{"formula": "monoclinic DySnF7", "sg": "P2_1, monoclinic", "xc": "r2SCAN meta-GGA", "mean electron mass [electron masses]": 0.79}
{"formula": "monoclinic Cs3Tl2GaO6", "sg": "C2/m, monoclinic", "xc": "DFT (PBEsol)", "mean electron mass [electron masses]": 0.28}
{"formula": "monoclinic Sr3Cr2O8", "sg": "C2, monoclinic", "xc": "r2SCAN+U", "mean electron mass [electron masses]": 7.30}
{"formula": "triclinic KC3O5N4H", "sg": "P-1, triclinic", "xc": "r2SCAN meta-GGA", "mean electron mass [electron masses]": 15.00}
{"formula": "Rb3B6O10Cl", "sg": "R3m", "xc": "r2SCAN meta-GGA", "mean electron mass [electron masses]": 0.51}
{"formula": "monoclinic C22H17As", "sg": "P2_1, monoclinic", "xc": "r2SCAN+rVV10", "mean electron mass [electron masses]": 3.00}
{"formula": "C11H14BrKN4O2Pt", "sg": "C2/m", "xc": "r2SCAN+rVV10", "mean electron mass [electron masses]": 3.80}
{"formula": "triclinic Sr2BiV3O11", "sg": "P-1, triclinic", "xc": "r2SCAN meta-GGA", "mean electron mass [electron masses]": 4.90}
{"formula": "monoclinic Tl2NdBiS4", "sg": "P2/m, monoclinic", "xc": "r2SCAN+rVV10", "mean electron mass [electron masses]": 0.26}
{"formula": "monoclinic LaYTa2O8", "sg": "P2, monoclinic", "case": "1:1 superlattice", "xc": "r2SCAN-L", "mean electron mass [electron masses]": 1.76}
{"formula": "triclinic C13H21Cl2FN2Pd", "sg": "P-1, triclinic", "xc": "r2SCAN+rVV10", "mean electron mass [electron masses]": 7.80}
{"formula": "monoclinic Tl2Mn3Cl8", "sg": "C2/m, monoclinic", "xc": "r2SCAN+U+rVV10", "mean electron mass [electron masses]": 5.30}
{"formula": "trigonal SbPoBr", "sg": "P3m1, trigonal", "xc": "r2SCAN+rVV10", "mean electron mass [electron masses]": 0.12}
{"formula": "rhombohedral Na4Sc3TcO8", "sg": "R-3m, rhombohedral", "xc": "r2SCAN meta-GGA", "mean electron mass [electron masses]": 6.00}
{"formula": "rhombohedral C4F6", "sg": "R-3m, rhombohedral", "case": "P = 3 GPa", "xc": "rVV10", "remark": "doubtful", "mean electron mass [electron masses]": 3.64}
{"formula": "HgPtTeO6", "sg": "P-31c", "xc": "r2SCAN meta-GGA", "mean electron mass [electron masses]": 0.32}